Computed values

| Compound | Symmetry | Theory | Volume [Å³/atom] |
|---|---|---|---|
| K2Li2US4 | C2/m, no. 12 | r2SCAN | 23.5 |
| Nb3MnFe8 | R3m | r2SCAN | 13.4 |